Pd3Ba2P3 (Immm, no. 71) / PBEsol+DMFT / γ: 7.456 mJ/(mol K²)
Cu3BeSe2Te2 (C2, no. 5) / PBEsol+DMFT / γ: 9.656 mJ/(mol K²)
AlGaCuTi (Pmmm, no. 47) / PBEsol+DMFT / γ: 4.632 mJ/(mol K²)
Rh5ScSb (P4/mmm, no. 123) / PBEsol+DMFT / γ: 19.740 mJ/(mol K²)
Ru2Ir2Co5Pt (C2/m) / PBEsol+DMFT / γ: 71.33 mJ/(mol K²)
Ba3Cu2O6 (I4/mmm) / PBEsol+DMFT / γ: 18.44 mJ/(mol K²)
NiPdPt2Co2 (P4mm, no. 99) / PBEsol+DMFT / γ: 108.66 mJ/(mol K²)
Cu3NiCo (Imm2, no. 44), 10 GPa / PBEsol+DMFT / γ: 44.070 mJ/(mol K²)